crystal, symmetry, system, theory, hole mass (harmonic mean over directions) [m_e]
ScAl2N3, I-4m2, keeping the GaAl2N3 lattice, PBEsol, 1.662